Simulation summary

| compound | symmetry | measured | method | result |
|---|---|---|---|---|
| CsLaHf2O6 | Pmc21 | - | DFT (r2SCAN) | ρ 8.41 g/cm^3; formation energy with respect to competing phases 21 meV/atom; atomization energy per atom 6.91 eV/atom |
| Bi3LaO2S4 | Pmma, No. 51 | - | DFT-PBE | ρ 6.68 g/cm^3; atomization energy per atom 4.24 eV/atom |
| NiRe2O6 | P42/mnm | - | DFT (r2SCAN) | ρ 9.47 g/cm^3; DOS at E_F 0.39 per eV per atom |
| scheelite-type HfO4Si | I4_1/a, No. 88 | density 7.76 g/cm³ (scheelite type) | DFT-PBE | ρ 7.52 g/cm^3; formation energy with respect to competing phases 83 meV/atom; atomization energy per atom 6.97 eV/atom |
| SnTh3 | Pm-3n, No. 223 | - | DFT-PBE | ρ 10.76 g/cm^3; formation energy with respect to competing phases 202 meV/atom; atomization energy per atom 5.64 eV/atom; DOS at E_F 2.27 per eV per atom |
| CNOS | C2/c, No. 15 | - | r2SCAN+D4 | ρ 1.90 g/cm^3; formation energy with respect to competing phases 314 meV/atom |
| AgMgP | F-43m, No. 216 | - | DFT (r2SCAN) | ρ 4.77 g/cm^3; formation energy with respect to competing phases 73 meV/atom; atomization energy per atom 3.06 eV/atom |
| CsKSe | P-62m, No. 189 | - | r2SCAN+rVV10 | ρ 3.69 g/cm^3; formation energy with respect to competing phases -10 meV/atom; atomization energy per atom 2.78 eV/atom |
| BiPd3Tl2Y3 | Amm2, No. 38 | - | DFT (r2SCAN) | ρ 9.89 g/cm^3; formation energy with respect to competing phases 58 meV/atom; atomization energy per atom 4.23 eV/atom; DOS at E_F 0.49 per eV per atom |
| Hf3O9Ra2Sr | P6_3/mmc, No. 194 | - | DFT (r2SCAN) | ρ 8.84 g/cm^3; formation energy with respect to competing phases 78 meV/atom; atomization energy per atom 6.81 eV/atom |
| Ag2BaGeSe4 | I222, No. 23 | density 5.687 g/cm³ (orthorhombic, X-ray density) | r2SCAN+rVV10 | ρ 5.84 g/cm^3; formation energy with respect to competing phases -19 meV/atom; atomization energy per atom 3.77 eV/atom |
| Mn4O5 | P2_1/m, No. 11 | - | DFT (r2SCAN) | ρ 4.93 g/cm^3; formation energy with respect to competing phases 38 meV/atom; atomization energy per atom 5.02 eV/atom |